DFT results

## LuPd2Sn [Fm-3m]
PBEsol results
conventional cell volume: 289.9 Å³
number of atoms in the cell: 16

## Ca2ScNbO6 [Pmm2]
PBE results
unit cell volume: 136.9 Å³
number of atoms in the cell: 10

## La2CuSbSe5 [Pnma]
r2SCAN+rVV10 results
unit cell volume: 899.6 Å³
number of atoms in the cell: 36
volume per atom: 24.99 Å³

## MnO(OH)·2H2O [P21]
r2SCAN+rVV10 results
volume of the unit cell: 145.0 Å³
number of atoms in the cell: 20

## Ag3Bi3AuSb [Pmm2]
PET-OMAD-S (machine-learned potential) results
unit-cell volume (Z = 1): 194.2 Å³

## GeB4O8 [C2]
r2SCAN results
volume of the unit cell (Z = 2): 240.0 Å³

## Rb2ZnSiTe4 [I-42m]
r2SCAN results
volume of the conventional unit cell: 549.9 Å³
number of atoms in the cell: 16
volume per atom: 34.37 Å³

## ZnCdCu2F8 [Cccm]
SevenNet-0 (machine-learned potential) results
unit-cell volume: 574.1 Å³
number of formula units Z: 4

## TaNbAu [P21/m]
r2SCAN results
unit cell volume: 105.8 Å³
number of atoms in the cell: 6

## WSiC2 [P-4m2]
LDA results
volume of the unit cell: 45.79 Å³
number of formula units Z: 1

## Ga7P6As [R3m]
GFN1-xTB (tight binding) results
unit cell volume (hexagonal axes): 953.2 Å³
number of atoms in the cell: 42

## Ca2GeSe4 [Ama2]
r2SCAN+rVV10 results
volume of the conventional unit cell (28 atoms): 730.0 Å³

## tilasite (CaMg(AsO4)F)
r2SCAN results
unit-cell volume (32 atoms): 388.5 Å³
volume per atom: 12.14 Å³

## MgAu6 [P4/mmm]
r2SCAN results
volume of the unit cell: 131.3 Å³
number of formula units Z: 1

## MgSc2CSn [P4/mmm]
r2SCAN results
volume of the conventional unit cell: 90.39 Å³
number of formula units Z: 1

## PbZn2O4 [P4122]
r2SCAN+U results
volume of the unit cell (28 atoms): 343.0 Å³
volume per atom: 12.25 Å³

## Al3AsP2O12 [C2]
PBE results
unit cell volume (Z = 2): 505.5 Å³

## Ti3Ta2Nb3C4 [P3m1]
PBEsol results
unit cell volume (12 atoms): 160.1 Å³
volume per atom: 13.34 Å³

## AlPd2Cu [Fm-3m]
LDA results
unit cell volume (Z = 4): 208.2 Å³

## Hf2Pt3 [I4/mmm]
r2SCAN results
unit cell volume (10 atoms): 176.2 Å³

## Ba4CaAg [C2/c]
r2SCAN results
volume of the unit cell (Z = 4): 1273 Å³

## TiCl3 (titanous chloride) [Immm]
r2SCAN+rVV10 results
cell volume V: 415.2 Å³
number of formula units Z: 4

## Ti6VIr5 [Cmmm]
r2SCAN results
cell volume V (Z = 2): 353.8 Å³

## LaGaF6 [Fm-3m]
BEEF-vdW results
cell volume (Z = 4): 626.1 Å³